Computed values

1. VAs<sub>2</sub>O<sub>6</sub> [#162], start: r²SCAN: spin-polarised G0W0@r²SCAN (with PBEsol+U's spin-orbit coupling added) E<sub>g</sub> (r²SCAN+G₀W₀+SOC) 1.96 eV, conduction band edge spin splitting (r2SCAN+G0W0 with SOC) 0.00 eV, position of the lowest empty d state relative to the CBM from r²SCAN-based G₀W₀ with spin-orbit coupling 2.56 eV